Simulation summary

According to r2SCAN with HSE06's shift, amorphous Se$_{0.76}$Sb$_{0.18}$Si$_{0.06}$ (remark: a learned potential made the glass) has an optical constant n at 1550 nm of 3.043.
According to r2SCAN shifted to the HSE06 gap, anticotunnite sodium monosulfide has a refractive index extrapolated to infinite wavelength of 1.90, an ion-clamped dielectric constant of 3.62, a real refractive index (589 nm) of 1.99, a long-wavelength Δn of 0.009, a birefringence at 589 nm of 0.009 and a V-number of 15.
At the r²SCAN level, monoclinic Na$_2$Cu$_2$PoO$_6$ (C2/m) shows a conduction-band effective mass along b of 0.59 mₑ, an electron effective mass along an axis tilted 10 degrees from [101] of 0.77 mₑ and an electron effective mass along an axis tilted 11 degrees from [10$\bar{1}$] of 1.1 mₑ.
According to HSE06+SOC, electrons in the conduction band of rhombohedral calcium nitride chloride (R$\bar{3}$m) has a highest power factor normalised by the relaxation time at 300 K of 11 ×10¹⁰ W/(m K² s), a highest power factor normalised by the relaxation time at 600 K of 31 ×10¹⁰ W/(m K² s) and a highest power factor normalised by the relaxation time at 900 K of 56 ×10¹⁰ W/(m K² s).
At the HSE06 level, tetragonal MnIr$_2$Ga (P4/mmm) shows a V/N of 14.0 Å^3/atom.
According to HSE06, orthorhombic BaInSb (Pnma) has a calculated band-gap energy of 0.00 eV.
At the r²SCAN level, tetragonal La$_2$Ni$_4$AgSb$_3$ (P$\bar{4}$m2) shows an average Bader charge of La of 1.55 e, an average Bader charge of Ni of -0.36 e, an average Bader charge of Ag of -0.31 e and an average Bader charge of Sb of -0.45 e.
At the r2SCAN+rVV10 level, Sr5Sb2O2 (Ima2) shows an average Bader charge of Sr of 1.44 e, an average Bader charge of Sb of -2.05 e and an average Bader charge of O of -1.54 e.